DFT results

Calculations on AgCuF6 in P312, No. 149 with r²SCAN+D4 yield a unit cell volume (8 atoms) of 93.84 Å³ and a volume per atom of 11.73 Å³.
Calculations on C25H27N3O4 in P1 with r²SCAN+rVV10 yield a unit cell volume (59 atoms) of 540.4 Å³ and a volume per atom of 9.160 Å³.